At the rVV10 level, ordered TiS1.5Te0.5 (P3m1) shows an electronic density of states near the Fermi level (within about 0.2 eV) of 0.403 states/eV per atom, a modulus of rigidity (Hill average) of 22.67 GPa, an E_Hill of 56.94 GPa, a stiffness matrix element C11 of 112.1 GPa, a stiffness matrix element C12 of 28.72 GPa and a stiffness matrix element C13 of 14.10 GPa.

According to mBEEF, TlIrRuHf (F-43m) (in the HfRuIrAl lattice) has an electronic density of states near the Fermi level (within about 0.2 eV) of 0.119 states/eV per atom.